Computed values

Compound	Space group	Method	Remark	Result
O9P2VZn2	#108	r2SCAN+U	-	band gap pressure coefficient 4.0 meV/GPa; calculated volume deformation potential of the band gap aV -0.31 eV; calculated hydrostatic deformation potential of the lowest direct gap (dE/d ln V) -0.44 eV; normalized volume derivative of the magnetic moment, (V/M)(dM/dV) 0.21; bulk modulus B 77.6 GPa
Zn2HfO4	C2/m	r2SCAN	-	band gap pressure coefficient 16.4 meV/GPa; calculated volume deformation potential of the band gap aV -1.39 eV; calculated hydrostatic deformation potential of the lowest direct gap (dE/d ln V) -1.39 eV; bulk modulus B 84.8 GPa
Ra2LaTaO6	C2/m	r2SCAN	-	band gap pressure coefficient 12.5 meV/GPa; calculated volume deformation potential of the band gap aV -1.62 eV; calculated hydrostatic deformation potential of the lowest direct gap (dE/d ln V) -3.03 eV; bulk modulus B 130 GPa
C7H14NNaO9P2	#2	r2SCAN+rVV10	-	band gap pressure coefficient 2.8 meV/GPa; calculated volume deformation potential of the band gap aV -0.07 eV; calculated hydrostatic deformation potential of the lowest direct gap (dE/d ln V) -0.27 eV; bulk modulus B 24.9 GPa
Cu2HgS2SiTe2	#5	r2SCAN	-	band gap pressure coefficient 42.4 meV/GPa; calculated volume deformation potential of the band gap aV -2.69 eV; calculated hydrostatic deformation potential of the lowest direct gap (dE/d ln V) -2.69 eV; bulk modulus B 63.4 GPa
barium samarium nickel oxide BaSm2NiO5	#71	r2SCAN+U	4f levels left out; 4f moments left out	band gap pressure coefficient -31.7 meV/GPa; calculated volume deformation potential of the band gap aV 4.36 eV; calculated hydrostatic deformation potential of the lowest direct gap (dE/d ln V) 4.33 eV; normalized volume derivative of the magnetic moment, (V/M)(dM/dV) 0.04; bulk modulus B 138 GPa
C9H8N2S	#78	r2SCAN+rVV10	-	band gap pressure coefficient -64.2 meV/GPa; calculated volume deformation potential of the band gap aV 0.83 eV; calculated hydrostatic deformation potential of the lowest direct gap (dE/d ln V) 0.96 eV; bulk modulus B 12.9 GPa
F2H4N2Sn	#12	r2SCAN+rVV10	-	band gap pressure coefficient 28.5 meV/GPa; calculated volume deformation potential of the band gap aV -1.03 eV; calculated hydrostatic deformation potential of the lowest direct gap (dE/d ln V) -1.84 eV; bulk modulus B 36.1 GPa